Simulation summary

r2SCAN+rVV10 with HSE06 band edges gives a S vacancy in niobium trisulfide-I (2i site at (0.38, 0.38, 0.19), under the growth conditions most favorable for the defect) a formation energy with Fermi level in mid gap of 0.70 eV.
r2SCAN with spin–orbit coupling gives Zr3Co2Rh (P4/mmm) an orbital moments (spins along c, Co) of 0.052 μB, an orbital moments (spins along c, Rh) of 0.001 μB, an orbital moments (spins along a, Co) of 0.052 μB and an orbital moments (spins along a, Rh) of 0.007 μB.
r2SCAN+rVV10 predicts that TlBaPSe4 (P2_1/m) has an electrons per atom (filled shells, Se 4p) of 4.6 and a band centre from the valence band top (filled shells, Se 4p) of -1.93 eV.
HSE06 with spin–orbit coupling gives positive charge carriers (holes) in BaCaMgBi2 (Cmc2_1) a highest power factor over relaxation time (with a coefficient of at least 100 microvolt per K, 300 K) of 1.7 ×10¹⁰ W/(m K² s), a highest power factor over relaxation time (with a coefficient of at least 100 microvolt per K, 600 K) of 5.5 ×10¹⁰ W/(m K² s) and a highest power factor over relaxation time (with a coefficient of at least 100 microvolt per K, 900 K) of 13 ×10¹⁰ W/(m K² s).